Crystal  Space group  Theory  Result
Ba5Ag6C32  P-31m  r2SCAN+rVV10  unit-cell volume 618.8 Å³; number of formula units Z 1; volume per atom 14.39 Å³
Al5FrS8  #12  r²SCAN  conventional cell volume (28 atoms) 550.5 Å³